{"compound": "Mg4Au5Sb", "space_group": "P4/mmm", "method": "HSE06", "calculated energy gap including spin-orbit interaction [eV]": 0.00}
{"compound": "Mg2Pd3Pt", "space_group": "Cmmm", "method": "r²SCAN", "calculated energy gap including spin-orbit interaction [eV]": 0.00}
{"compound": "NiSnAs", "space_group": "Pmn2_1", "method": "r²SCAN", "calculated energy gap including spin-orbit interaction [eV]": 0.00}
{"compound": "Ba2Pd5Bi3", "space_group": "Ibam", "method": "r2SCAN+rVV10", "calculated energy gap including spin-orbit interaction [eV]": 0.00}